With r2SCAN, we obtain for tetragonal Sr2CaSn9 in P4/mmm (remark: metallic, and in good metals electrons carry most of the heat) a bulk-to-shear modulus ratio of 1.76, a longitudinal wave speed cL of 3.58 km/s, a transverse acoustic velocity of 2.04 km/s, a mean sound velocity vm of 2.27 km/s, a Debye temperature TD of 222 K and a minimum lattice contribution to the thermal conductivity of 0.46 W/m·K.